| Compound | Space group | Functional | Field gradient Vzz (Mg) [×10²¹ V/m²] | Field gradient's asymmetry (Mg) | Quadrupole coupling size (Mg) [MHz] | Highest NQR line (Mg) [MHz] |
|---|---|---|---|---|---|---|
| monoclinic C5H4MgN2O5 | P2_1 | r²SCAN+rVV10 | 0.74 | 0.47 | 3.54 | 1.02 |